HoLiO2 (R-3m) by HSE06 => cell volume V (hexagonal axes) 146.1 Å³, number of atoms in the cell 12
AlTaZrC (P3m1) by LDA => cell volume V (16 atoms) 242.1 Å³
AlGaIn2P2As2 (C2) by SevenNet-0 (machine-learned potential) => cell volume V 395.7 Å³, number of atoms in the cell 16, volume per atom 24.73 Å³
LiK2As (R3m) by WC => volume of the conventional unit cell (hexagonal axes) 371.8 Å³, number of atoms in the cell 12
WI2Cl4 (P-1) by HSEsol => volume of the unit cell (Z = 1) 216.0 Å³
rutile MgF2 (P42/mnm) by PET-MAD-S 1.6 (machine-learned potential) => unit cell volume 64.79 Å³, number of formula units Z 2
CdMnFe4O8 (F-43m) by r²SCAN+U => unit cell volume (56 atoms) 645.7 Å³
ordered Ba0.2Sr0.8O (Immm) by MACE-MPA-0+D3(BJ) (machine-learned potential) => cell volume V 358.9 Å³, number of atoms in the cell 20
Ni3Co6V2Ta (R-3m) by PBEsol => unit-cell volume (hexagonal axes, Z = 3) 394.3 Å³
ScAgS2 (R3m) by r2SCAN => conventional cell volume (hexagonal axes, Z = 3) 234.7 Å³, volume per atom 19.56 Å³
Zn4SSe2Te (Cm) by r2SCAN => volume of the unit cell (16 atoms) 371.8 Å³
Al5InCaBa4 (P-6m2) by r2SCAN => cell volume V (11 atoms) 344.9 Å³